Compound  Symmetry  Case  Method  Remark  Result
R-3m NaHoS2(0001) on F-43m GaAs(111)B, fit 2  -  -  r2SCAN+rVV10 with HSE06 band edges  4f levels left out  Ev(NaHoS2) - Ev(GaAs) -1.70 eV; Ec(NaHoS2) - Ec(GaAs) 0.101 eV
tetragonal Ga2TeSe4  I4/m  P incorporated on the Se sublattice  r2SCAN+rVV10 with HSE06 band edges  -  (0/−) level relative to the valence band maximum 0.40 eV; (0/−) level's depth below the conduction band minimum 1.80 eV